Calculated properties

compound & space group & system & theory & remark & result \\
\hline
RhPd$_{3}$Pt$_{4}$ & I4/mmm, #139 & - & r²SCAN & - & rhodium 4d density of states at the Fermi energy per eV per rhodium atom 2.04; palladium 4d density of states at the Fermi energy per eV per palladium atom 1.26; platinum 5d density of states at the Fermi energy per eV per platinum atom 1.38 \\
Ba3Sr3Te2Se4 & C2 & - & MACE-MPA-0+D3(BJ) (machine-learned potential) & - & atomic volume 35.3 Å³/atom \\
SrPd$_{2}$GeSb & P4/nmm, #129 & - & r²SCAN & - & atomic volume 21.5 Å³/atom \\
ZrAuGa$_{2}$ & P4/mmm, #123 & Cd substituting for Ga, sublattice concentration 1/16 & r²SCAN & - & unit cell dimension a 4.200 Å; c-axis lattice parameter 3.998 Å; average bond length at the dopant site (12 nearest neighbors) 2.950 Å; ΔV$_{atom}$/V$_{atom}$ 0.981 % \\
Bi$_{8}$Te$_{3}$ & R-3m, #166 & (0001) in-plane biaxial strain of -1% & r²SCAN & - & unit cell dimension a 4.455 Å; c-axis lattice parameter 69.10 Å; density 8.619 g/cm³; average nearest-neighbor distance ⟨d$_{NN}$⟩ 3.082 Å; shortest Bi–neighbor distance in the first coordination shell 3.048 Å; d$_{max}$ from Bi to its first coordination shell 3.272 Å \\
Pd$_{5}$Bi$_{2}$ & C2/m, #12 & - & r²SCAN & metallic, and in good metals electrons carry most of the heat & K/μ 4.35; compressional wave velocity 3.62 km s⁻¹; transverse speed of sound 1.52 km s⁻¹; mean acoustic wave velocity 1.72 km s⁻¹; θ$_{Debye}$ 195 K; glass limit of κ$_{lat}$ 0.54 W/(m K) \\
La$_{4}$Si$_{2}$O$_{7}$Se$_{3}$ & I4$_{1}$/amd, #141 & Al substituting for Si, at the chemical potential limit most favorable to the defect & r²SCAN with HSE06 band edges & further charges may be stable & formation energy in the -1 charge state with the Fermi level at the valence band maximum 1.49 eV \\
ScIn & P4/mmm, #123 & - & r²SCAN & - & plasma energy ħω_p 3.97 eV; rms band velocity at the Fermi level 4.93 ×10⁵ m/s; λ × ρ$_{0}$ 17.3 ×10⁻¹⁶ Ω m²; minimum unscreened plasma frequency 3.80 eV; largest intraband plasma frequency 4.05 eV; electrical resistivity times electron mean free path (ρ·λ) for transport along the best axis 16.6 ×10⁻¹⁶ Ω m² \\
Zr$_{2}$Co$_{3}$Al & P6$_{3}$/mmc, #194 & - & r²SCAN & - & ⟨μ$_{spin}$(Co)⟩ including induced moments 0.72 Bohr magnetons \\
Pb4Pt2Sb2O13 & Imm2 & - & r²SCAN & - & electronic band gap at the r2SCAN level without SOC 0.51 eV \\
BaSr$_{3}$Mn$_{4}$O$_{12}$ & R-3m, #166 & - & r²SCAN+U & without LO-TO splitting & highest-frequency Γ mode without LO–TO splitting 763 cm-1 \\
BaCa$_{2}$Ag$_{2}$ & P2$_{1}$/m, #11 & - & r²SCAN & - & occupation n_5p per Ba atom 6.0; centre of gravity of the occupied Ba 5p states with respect to the Fermi energy -14.45 eV; occupation n_4d per Ag atom 9.9; centre of gravity of the occupied Ag 4d states with respect to the Fermi energy -5.11 eV \\
NaLi$_{2}$BrI$_{2}$ & I4/mmm, #139 & at 4 GPa & WC & - & calculated energy gap 4.30 eV \\
kesterite CdAg$_{2}$SnS$_{4}$ & - & - & PET-OMat-S (machine-learned potential) & - & frequency of the lowest Γ-point optical mode (negative values denote imaginary frequencies) 30.16 cm-1 \\
VAs$_{2}$ & C2/m, #12 & - & r²SCAN & - & vanadium 3d density of states at the Fermi energy per eV per vanadium atom 0.29; arsenic 4s density of states at the Fermi energy per eV per arsenic atom 0.004; arsenic 4p density of states at the Fermi energy per eV per arsenic atom 0.038 \\
Rb3BiPu2O9 & C2 & - & r²SCAN+U & - & main component V$_{zz}$ of the EFG tensor at Bi 34.4 ×10²¹ V/m²; asymmetry parameter of the electric field gradient at Bi 0.98; magnitude of C$_{Q}$(Bi) 351 MHz; highest nuclear quadrupole resonance frequency of bismuth 53.7 MHz \\